## Hf4PdZn3 (P4/mmm)
r²SCAN results
total magnetic moment per atom: 0.08 μ_B/atom

## Sc4GeS3 (I4/mmm)
r²SCAN results
total magnetic moment per atom: 0.00 μ_B/atom

## ZnHfN (Pc, no. 7)
r²SCAN results
total magnetic moment per atom: 0.00 μ_B/atom

## Y7Al2Te2 (Imm2, no. 44)
r²SCAN results
total magnetic moment per atom: 0.00 μ_B/atom

## americium disulfide (P2_1/m, no. 11)
HSE results
remark: not the ground state
total magnetic moment per atom: 0.00 μ_B/atom

## V2MnRu5 (I4/mmm)
r²SCAN results
total magnetic moment per atom: 0.38 μ_B/atom

## K2AuPuO6 (I4/mmm, no. 139)
r2SCAN+U results
total magnetic moment per atom: 0.00 μ_B/atom

## Bi15Mg32TaO72 (P3, no. 143)
r²SCAN results
total magnetic moment per atom: 0.00 μ_B/atom

## CoCu4In (F-43m, no. 216), ε_biax = +1.6% in the (001) plane
mBEEF results
remark: doubtful: the cells may be in different spin or electronic states, so their differences needn't come from the stated change
total magnetic moment per atom: 0.29 μ_B/atom

## CoNiAl2 (Cm, no. 8), keeping the PtNiAl2 lattice
TPSS results
total magnetic moment per atom: 0.16 μ_B/atom

## RbY3Pt8 (R3m, no. 160)
r²SCAN results
total magnetic moment per atom: 0.00 μ_B/atom

## K2CoF5 (Pmmm)
r2SCAN+U results
total magnetic moment per atom: 0.00 μ_B/atom

## NiCu5 (10-10) surface (P-3m1, no. 164), slab thickness = 8.7 Å
LDA results
total magnetic moment per atom: 0.00 μ_B/atom

## Y2FeGa8 (P4/mmm)
r²SCAN results
total magnetic moment per atom: 0.00 μ_B/atom

## Hf2FeCoIr2Ga2 (P-4m2)
r²SCAN results
total magnetic moment per atom: 0.00 μ_B/atom

## CaTa3ON5 (P1, no. 1)
r²SCAN results
total magnetic moment per atom: 0.00 μ_B/atom

## Ti6FeP2 (P-62m)
r²SCAN results
total magnetic moment per atom: 0.00 μ_B/atom

## La8RhGe5 (I-4, no. 82)
r²SCAN results
total magnetic moment per atom: 0.04 μ_B/atom

## Sc3TiMnP5 (P3m1, no. 156)
r2SCAN+rVV10 results
remark: the magnetic order is undecided
total magnetic moment per atom: 0.00 μ_B/atom

## KV3F9 (Amm2, no. 38)
r2SCAN+U results
total magnetic moment per atom: 0.54 μ_B/atom

## Ca8Ti7GeO24 (I4/m)
HSE results
total magnetic moment per atom: 0.00 μ_B/atom

## Sr2CoPN (P21/m)
r²SCAN results
total magnetic moment per atom: 0.00 μ_B/atom

## Ni24OsSi7 (Pm-3m)
GGA-PBEsol results
remark: the magnetic order is undecided
total magnetic moment per atom: 0.00 μ_B/atom

## La2MnSi (Amm2, no. 38)
r²SCAN results
total magnetic moment per atom: 0.74 μ_B/atom